DFT results

r2SCAN+rVV10 gives ZnGa2O4 (100) on a cubic GeTe (100) substrate a shortest interatomic distance across the interface of 1.89 Å and an interface dipole potential step ΔV of 0.81 eV.
r2SCAN+rVV10 gives Li (110) on a Cs2ZrCl6 (110) substrate a shortest interatomic distance across the interface of 2.31 Å and an interface dipole potential step ΔV of -0.29 eV.
r2SCAN+rVV10 gives YPt2 (100) on a Sr2Sn (001) substrate a shortest interatomic distance across the interface of 2.65 Å and an interface dipole potential step ΔV of 1.91 eV.
r2SCAN+rVV10 predicts that Fm-3m Pt(110) on P31c Si3N4(10-10) has a shortest interatomic distance across the interface of 2.07 Å and an interface dipole potential step ΔV of -0.89 eV.
r2SCAN+rVV10 gives TaB2 (10-11) on a Na2O (110) substrate a shortest interatomic distance across the interface of 1.90 Å and an interface dipole potential step ΔV of 3.05 eV.
r2SCAN+rVV10 predicts that Pnma Ni2Ge(001) on R-3m MgAl2Se4(0001) has a shortest interatomic distance across the interface of 2.37 Å and an interface dipole potential step ΔV of 0.936 eV.
r2SCAN+rVV10 gives Pm-3m LuMg(110) on P63/mmc Li3P(0001) a shortest interatomic distance across the interface of 2.75 Å and an interface dipole potential step ΔV of 2.07 eV.
r2SCAN+rVV10 gives trigonal SiO2 (10-10) on a Nb2O5 (100) substrate a shortest interatomic distance across the interface of 1.63 Å.
r2SCAN+rVV10 gives Fm-3m Al(100) on Cmcm Ta3N5(023) a shortest interatomic distance across the interface of 1.82 Å and an interface dipole potential step ΔV of -0.32 eV.
r2SCAN+rVV10 gives MnIr (112) on a Lu2WO6 (001) substrate a shortest interatomic distance across the interface of 1.82 Å and an interface dipole potential step ΔV of -0.951 eV.
r2SCAN+rVV10 predicts that Pt (100) on a CaI2 (0001) substrate, fit 2 has a shortest interatomic distance across the interface of 2.66 Å and an interface dipole potential step ΔV of 0.914 eV.
r2SCAN+rVV10 gives cubic C (100) on a ZrOS (100) substrate a shortest interatomic distance across the interface of 1.41 Å.